Simulation summary

Within r2SCAN+rVV10, rhombohedral Na2UI6 [R-3, rhombohedral] is found to have a field gradient Vzz (Na) of 0.041 ×10²¹ V/m², a field gradient's asymmetry (Na) of 0.03, a quadrupole coupling size (Na) of 0.104 MHz, a highest NQR line (Na) of 0.052 MHz, a field gradient Vzz (I) of 10.5 ×10²¹ V/m² and a field gradient's asymmetry (I) of 0.09.
orthorhombic Sr6MgZn5 [Cmmm, orthorhombic] was studied in DFT-r2SCAN, where its field gradient Vzz (Mg) equals 0.20 ×10²¹ V/m², its field gradient's asymmetry (Mg) equals 0.76, its quadrupole coupling size (Mg) equals 0.962 MHz and its highest NQR line (Mg) equals 0.265 MHz.
Within DFT-r2SCAN, orthorhombic Ti3Ta2Nb3 [Immm, orthorhombic] is found to have a field gradient Vzz (Ta) of 9.84 ×10²¹ V/m², a field gradient's asymmetry (Ta) of 0.32, a quadrupole coupling size (Ta) of 754 MHz and a highest NQR line (Ta) of 160 MHz.
Within DFT-r2SCAN, trigonal Ba2RhC2 [P-3m1, trigonal] is found to have a field gradient Vzz (Ba) of 13.0 ×10²¹ V/m², a field gradient's asymmetry (Ba) of 0.00, a quadrupole coupling size (Ba) of 74.0 MHz, a highest NQR line (Ba) of 37.0 MHz, a field gradient Vzz (Rh) of -24.6 ×10²¹ V/m² and a field gradient's asymmetry (Rh) of 0.00.